DFT results

| crystal | symmetry | functional | result |
|---|---|---|---|
| BiAuO2 | Cmcm, orthorhombic | HSE06 | cell volume (Z = 4) 324.6 Å³ |
| K2AlF5 | P4/mmm, tetragonal | r2SCAN | cell volume 128.5 Å³; number of formula units Z 1 |
| SrMg2ZnGa | I4mm, tetragonal | MS2 | cell volume 239.6 Å³; number of atoms in the cell 10 |
| KHCO2 | Cmcm, orthorhombic | r2SCAN | cell volume 273.8 Å³; number of formula units Z 4; volume per atom 13.69 Å³ |